{"compound": "hexagonal La(OH)3", "space_group": "P63/m", "system": "(10-10) surface, ending in O over 2 H, from the bulk band edges", "method": "HSE06 hybrid DFT", "surface electron affinity (EA) [eV]": 1.11}
{"compound": "Sr2Fe2OSe2F2", "space_group": "I4/mmm", "system": "(001) surface, ending in half a plane of Se over Sr, from the bulk band edges", "method": "r2SCAN meta-GGA", "surface electron affinity (EA) [eV]": 4.67}
{"compound": "Ce2N2Se", "space_group": "P-3m1", "system": "(0001) surface, terminated by half a plane of Se over Ce, from the bulk band edges", "method": "HSE06 hybrid DFT", "surface electron affinity (EA) [eV]": 4.86}
{"compound": "cesium mercury chloride (CsHg5Cl11)", "space_group": "C2/m", "system": "(110) surface, terminated by Cl over HgCl, from the bulk band edges", "method": "r2SCAN+rVV10", "surface electron affinity (EA) [eV]": 4.50}
{"compound": "Ba3(AsO4)2 (barium arsenate)", "space_group": "R-3m", "system": "(01-12) surface, terminated by O over Ba, from the bulk band edges", "method": "r2SCAN meta-GGA", "surface electron affinity (EA) [eV]": 0.98}
{"compound": "silver palladium fluoride (Ag2PdF6)", "space_group": "P4_2/mnm", "system": "(001) surface, terminated by Ag over 2 F, from the bulk band edges", "method": "r2SCAN meta-GGA", "surface electron affinity (EA) [eV]": 5.20}
{"compound": "RbBiSiS4", "space_group": "P21/c", "system": "(010) surface, ending in half a plane of S over half a plane of S and S, from the bulk band edges", "method": "r2SCAN+rVV10", "surface electron affinity (EA) [eV]": 3.91}
{"compound": "ordered In0.5Al0.5P", "space_group": "P-4m2", "system": "(001) surface, terminated by half a plane of In over P, from the bulk band edges", "method": "r2SCAN meta-GGA", "surface electron affinity (EA) [eV]": 3.06}
{"compound": "rubidium cadmium bromide (Rb4CdBr6)", "space_group": "R-3c", "system": "(11-20) surface, terminated by 2 Rb over 2 Br, from the bulk band edges", "method": "HSE06 hybrid DFT", "surface electron affinity (EA) [eV]": 1.81}
{"compound": "stillwellite-type strontium borophosphate", "system": "(21-30) surface, terminated by O (out of BO2) over O (out of BO3), SrPO2 (out of Sr2BP2O2), O, SrP (out of SrPO), BO (out of BO2), O, 2 O (out of 3 O), O, BO3, SrBPO2 (out of Sr2BP2O2), O, SrP (out of SrPO) and BO2, from the bulk band edges", "method": "r2SCAN meta-GGA", "surface electron affinity (EA) [eV]": 1.12}
{"compound": "Pb3O4 (red lead)", "space_group": "P4_2/mbc", "system": "(100) surface, terminated by Pb (out of PbO2) over 2 O (out of PbO2) and Pb, from the bulk band edges", "method": "r2SCAN meta-GGA", "surface electron affinity (EA) [eV]": 3.40}
{"compound": "magnesium beryllium selenide (MgBe2Se3)", "space_group": "Cc", "system": "(010) surface, t_film = 5.8 Å", "method": "DFT-LDA", "surface electron affinity (EA) [eV]": 3.25}
{"compound": "cobalt tin telluride (Co2Sn3Te3)", "space_group": "R-3", "system": "(01-12) surface, terminated by half a plane of Sn over 2 Te, from the bulk band edges", "method": "r2SCAN meta-GGA", "surface electron affinity (EA) [eV]": 4.13}
{"compound": "PbSb2O6-type calcium metaantimonate", "space_group": "P-31m", "system": "(0001) surface, terminated by half a plane of Ca over 3 O, from the bulk band edges", "method": "r2SCAN meta-GGA", "surface electron affinity (EA) [eV]": 2.22}
{"compound": "La2NiO3F2", "space_group": "Cccm", "system": "(010) surface, terminated by half a plane of O over F, from the bulk band edges", "method": "HSE06 hybrid DFT", "surface electron affinity (EA) [eV]": 2.16}
{"compound": "molybdenum gallium oxide (MoGaO3)", "space_group": "C2/c", "system": "(110) surface, t_film = 13.4 Å", "method": "HSE06 hybrid DFT", "remark": "not the ground state", "surface electron affinity (EA) [eV]": 3.28}
{"compound": "HfTiF6", "space_group": "R-3m", "system": "(01-12) surface, ending in F over HfTiF4, from the bulk band edges", "method": "r2SCAN+U", "surface electron affinity (EA) [eV]": 2.32}
{"compound": "Ba2SnS3F2", "space_group": "Pnma", "system": "(011) surface, terminated by Ba over S, from the bulk band edges", "method": "r2SCAN meta-GGA", "surface electron affinity (EA) [eV]": 2.41}
{"compound": "potassium iridium selenide (KIrSe2)", "space_group": "R-3m", "system": "(11-20) surface, t_film = 11.6 Å", "method": "DFT-LDA", "surface electron affinity (EA) [eV]": 3.56}
{"compound": "Cs2CdAsH", "space_group": "P21/m", "system": "(010) surface, 4.5 Å film", "method": "DFT-LDA", "surface electron affinity (EA) [eV]": 1.85}
{"compound": "BaZnO2 (barium zincate)", "space_group": "Pna2_1", "system": "(100) surface, t_film = 12.6 Å", "method": "MS0", "surface electron affinity (EA) [eV]": 0.72}
{"compound": "vacancy-ordered double perovskite rubidium hexachlorozirconate", "space_group": "Fm-3m", "system": "(331) surface, terminated by 2 Cl (out of RbCl3) over RbCl (out of RbCl3) and Zr, from the bulk band edges", "method": "HSE06 hybrid DFT", "surface electron affinity (EA) [eV]": 3.28}
{"compound": "strontium platinum zirconium oxide (Sr4PtZr3O12)", "space_group": "P-1", "system": "(100) surface, terminated by O over O and O, from the bulk band edges", "method": "r2SCAN meta-GGA", "surface electron affinity (EA) [eV]": 3.22}
{"compound": "Sr2MgGe2O7", "space_group": "P-42_1m", "system": "(001) surface, terminated by 2 Sr over 2 O, from the bulk band edges", "method": "HSE06 hybrid DFT", "surface electron affinity (EA) [eV]": -0.90}